Calculated properties

[r²SCAN] tetragonal RhTi: density of states at the Fermi level = 1.12 per eV per atom
[r²SCAN] CuReN2 [P63/mmc], (10-12) surface: surface energy σ = 2.4 J/m^2
[r²SCAN+SOC] Na3RhCl6 (sodium hexachlororhodate) [#163], hole transport (remark: The holes are so heavy that they may hop rather than move in bands, which the calculation assumes): thermopower S with 1e+18 carriers/cm³ at 900 K = 831 μV K⁻¹, thermopower S with 1e+19 carriers/cm³ at 900 K = 632 μV K⁻¹, thermopower S with 1e+20 carriers/cm³ at 900 K = 434 μV K⁻¹, thermopower S with 1e+21 carriers/cm³ at 900 K = 234 μV K⁻¹
[r²SCAN+rVV10] tin phosphide SnP15 [#2]: density of states at the Fermi level = 0.12 per eV per atom